At the a learned potential, on a structure that the potential relaxed and DFT didn't level, Sc2NS (space group R-3m, No. 166) shows an equilibrium volume V0 from ML force field relaxation only (no DFT relaxation) of 14.10 Å3/atom, a MLFF formation energy E_form of the MLFF-optimised structure without DFT re-optimisation of -2.067 eV per atom and a ΔE_MLIP vs. competing phases (MLIP-relaxed, not DFT-relaxed) of 40 meV atom⁻¹.